Calculated properties

According to r²SCAN, of the electrons alone, at long wavelengths, tetragonal Ag₂Cl₄Zn (#121) has a birefringence of 0.019 and a refractive index of 1.783. At the r²SCAN level, orthorhombic AuBiGa (#64) shows a net magnetic moment of 0.00 μB per atom. At the r²SCAN+rVV10 level, rhombohedral molybdenum trioxide (#161) shows a density of 4.66 g/cm³ and a cohesive energy of 5.72 eV/atom. When MoO3 (Pnma) is measured, the density is 4.7 g/cm³ (298 K). When MoO3 (orthorhombic, Pnma) is measured, the cohesive energy is 2136 kJ/mol (atomization energy at 0 K). At the HSE level, triclinic CsInSn₂Te₆ (#1) shows a calculated least direct gap of 1.52 eV. At the GW (G0W0@HSE06) level, rhombohedral Ge₂O₃Rb₂ (#166) shows a calculated band gap of 3.16 eV. At the GGA-PBE level, Li2GeSi (P4/mmm) shows a formation energy of -0.21 eV per atom. At the r²SCAN level, tetragonal Ag₂AuIn₄Tl₂ (#139) shows a formation energy of -0.08 eV per atom. At the r²SCAN+rVV10 level, Rb2Hg3Se4 (Ibam) shows a density of 6.64 g/cm³, an energy above competing phases of -61 meV/atom and a cohesive energy of 2.35 eV/atom. According to PET-OMAD-S (machine-learned potential), MgCdS2 (P3m1) has a shear modulus (Hill average) of 16.23 GPa, a Young's modulus (Hill average) of 44.49 GPa, an elastic constant C11 of 80.42 GPa, an elastic constant C12 of 49.83 GPa, an elastic constant C13 of 43.08 GPa and an elastic constant C33 of 84.67 GPa. At the r²SCAN level, tetragonal lithium aluminate (#141) shows a density of 3.51 g/cm³ and an energy above competing phases of 32 meV/atom. Experimentally, LiAlO2 (I41/amd) has a density of 3.51 g/cm³ (δ). At the r²SCAN+rVV10 level, kesterite CZTS shows a mean electron effective mass of 0.14 electron masses. At the r²SCAN level, rhombohedral Bi₂HgPb₂Se₅ (#166) shows a density of 7.75 g/cm³, an energy above competing phases of 22 meV/atom and a cohesive energy of 2.79 eV/atom. According to r²SCAN+rVV10, FeIn2O4(OH) (P3m1) has a formation energy of -1.70 eV per atom. According to r²SCAN+rVV10, tetragonal BiKMn (#129) has a density of 5.48 g/cm³, an energy above competing phases of -77 meV/atom and a cohesive energy of 2.71 eV/atom. At the r²SCAN+rVV10 level, trigonal AlHSe (#156) shows a density of 2.80 g/cm³, an energy above competing phases of 52 meV/atom and a cohesive energy of 3.46 eV/atom. According to GGA-PBE, CSi3 (R3m) has a lowest optical phonon at the zone centre (negative if imaginary) of 149.3 cm⁻¹.